{"compound": "Li3Ag2Zn4", "space_group": "P-3m1", "system": "(01-11) face", "method": "DFT (r2SCAN)", "surface energy [J/m²]": 0.89}
{"compound": "β-GeSe2", "system": "(012) face, terminated by Se (out of GeSe) over Ge, 2 Se (out of GeSe3), 2 Se, Se, 2 Ge, GeSe (out of GeSe3), Se, GeSe2, Ge (out of GeSe) and Se", "method": "r2SCAN+rVV10", "surface energy [J/m²]": 0.23}
{"compound": "KBa2O", "space_group": "Cmme", "system": "(001) surface", "method": "r2SCAN+rVV10", "surface energy [J/m²]": 0.21}
{"compound": "SrY4In5", "space_group": "P4/mmm", "system": "(110) surface, 8.0 Å film", "method": "hybrid DFT (HSE06)", "remark": "doubtful: it includes the strain energy of another functional's geometry", "surface energy [J/m²]": 0.82}
{"compound": "chalcopyrite BeGeAs2", "system": "(114) face", "method": "r2SCAN+rVV10", "remark": "may be polar", "surface energy [J/m²]": 1.18}
{"compound": "YNiO3", "space_group": "Pnma", "system": "(001) surface", "method": "DFT (r2SCAN)", "surface energy [J/m²]": 1.56}
{"compound": "Ta4Nb4Ru", "space_group": "I4/mmm", "system": "(211) face", "method": "DFT (r2SCAN)", "surface energy [J/m²]": 2.80}
{"compound": "CsMnBiCl6", "space_group": "P312", "system": "(11-20) face, t_film = 3.4 Å", "method": "DFT-PBEsol", "surface energy [J/m²]": 0.17}
{"compound": "Tm2Ni2In", "space_group": "Cmmm", "system": "(041) face, ISPIN = 1", "method": "DFT (r2SCAN)", "surface energy [J/m²]": 1.34}
{"compound": "ScZrNi2", "space_group": "Fm-3m", "system": "(110) face, t_film = 4.5 Å", "method": "DFT-PBEsol", "surface energy [J/m²]": 1.43}
{"compound": "BaTm2O4", "space_group": "Cmcm", "system": "(110) face", "method": "DFT (r2SCAN)", "surface energy [J/m²]": 1.06}
{"compound": "BaGeTeO6", "space_group": "P312", "system": "(0001) face", "method": "DFT (r2SCAN)", "surface energy [J/m²]": 0.94}